{"formula": "MnI2", "sg": "P-3m1", "measured": "ordered moment 4.6 μB (hexagonal, for Mn, neutron diffraction)", "xc": "vdW-DF2", "local spin moment on Mn [μB]": 4.45}